First-principles data

BeGaAlSe<sub>4</sub> (space group I-4, #82), at a temperature of 600 K by DFT-r2SCAN => lattice thermal conductivity along the a axis 6.0 W/(m K), κ<sub>L</sub>,b 6.0 W/(m K), κ<sub>lat</sub> (c axis) 6.3 W/(m K)
CsSb2S4 (space group P-1), electrons by HSE06 with spin–orbit coupling => thermoelectric power (TEP) at 300 K with doping of 1e+18 per cubic centimetre -480 μV/K, thermoelectric power (TEP) at 300 K with doping of 1e+19 per cubic centimetre -285 μV/K, thermoelectric power (TEP) at 300 K with doping of 1e+20 per cubic centimetre -111 μV/K, thermoelectric power (TEP) at 300 K with doping of 1e+21 per cubic centimetre -18 μV/K
Cl7Cs3Ru (space group P4/mbm) by r2SCAN+rVV10 => formation energy relative to the convex hull 35 meV per atom, E<sub>coh</sub> 3.37 eV per atom, density ρ 3.59 g/cm3
Ni<sub>4</sub>FeS<sub>4</sub> (space group I-42m, #121) by DFT-r2SCAN => magnetic transition temperature (MFA) 725 K, Weiss constant θ 725 K, energy width of the spin-wave spectrum 203 meV
Tl<sub>3</sub>MgHg<sub>2</sub>F<sub>9</sub> (space group P-3m1, #164) by DFT-r2SCAN => EFG asymmetry parameter η at the Mg site 0.00
CoRu<sub>3</sub>As<sub>8</sub> (space group P2/m, #10) by DFT-r2SCAN => elastic stiffness C11 317 GPa, elastic stiffness C12 110 GPa, elastic stiffness C13 90.5 GPa, elastic stiffness C22 244 GPa, elastic stiffness C23 45.6 GPa, elastic stiffness C33 380 GPa
K-dawsonite (KAl(CO<sub>3</sub>)(OH)<sub>2</sub>) by DFT-r2SCAN => first moment of the normalized potassium partial phonon density of states 123 1/cm, first moment of the normalized aluminum partial phonon density of states 427 1/cm, first moment of the normalized hydrogen partial phonon density of states 1714 1/cm, first moment of the normalized carbon partial phonon density of states 1018 1/cm, first moment of the normalized oxygen partial phonon density of states 509 1/cm
CaZn<sub>2</sub>F<sub>6</sub> (space group P-31m, #162) by DFT-HSE06 => ε<sub>∞</sub> 2.14, index of refraction 1.46, optical anisotropy Δn 0.028, reflectance in the transparent region below the gap 0.035, electronic dipole polarizability 7.66 Å³ per formula unit
Sc3Cu4Ge2Si2 (space group Immm) by DFT-r2SCAN (remark: metallic, and in good metals electrons carry most of the heat) => electronic thermal conductivity κ<sub>e</sub> at 300 K estimated using the Wiedemann-Franz law 46 W/(m K), B/G ratio 1.47, speed of longitudinal sound waves 6.36 km/s, transverse sound velocity 3.80 km/s, mean acoustic wave velocity 4.21 km/s, Debye temperature (Θ<sub>D</sub>) 505 K, minimal lattice thermal conductivity (k<sub>min</sub>) 1.3 W/(m K)
Ca<sub>2</sub>BiGaO<sub>6</sub> (space group P2<sub>1</sub>/c, #14), Bi<sub>Ga</sub> center, in equilibrium with the competing phases the host would decompose into by r2SCAN with HSE06 band edges (remark: further charges may be stable) => E<sub>f</sub>(q = +2, E<sub>F</sub> = E<sub>VBM</sub>) -3.31 eV, E<sub>f</sub>(q = 0, E<sub>F</sub> = E<sub>VBM</sub>) 1.66 eV
CaLaMg<sub>2</sub>Au<sub>4</sub> (space group R-3m, #166) by DFT-r2SCAN => avg. Bader charge (Ca) 1.41 e, avg. Bader charge (La) 1.62 e, avg. Bader charge (Mg) 1.52 e, avg. Bader charge (Au) -1.52 e
Sr<sub>3</sub>Ga<sub>3</sub>NbSi<sub>2</sub>O<sub>14</sub> (space group P321, #150) by DFT-HSE06 => calculated electronic band gap 5.35 eV
CsAuSb<sub>2</sub> (space group C2/m, #12) by DFT-HSE06 => bandgap calculated with spin–orbit coupling (SOC) 0.06 eV
Y<sub>3</sub>Pd<sub>4</sub>As<sub>4</sub> (space group Immm, #71) by DFT-r2SCAN => elastic stiffness C44 53.3 GPa, elastic stiffness C55 42.5 GPa, elastic stiffness C66 68.6 GPa
Cr<sub>2</sub>Co<sub>3</sub>Zn (space group P4/mmm, #123) by r2SCAN with spin–orbit coupling => magnetization due to electron spin 1.02 T
amorphous 91.9HfO<sub>2</sub>·8.1Al<sub>2</sub>O<sub>3</sub> by r2SCAN+rVV10 (remark: a learned potential made the glass; this method failed its lab check; its conductivities tend to be low) => vibrational thermal conductivity at 600 K in the Allen–Feldman model 0.994 W/(m K)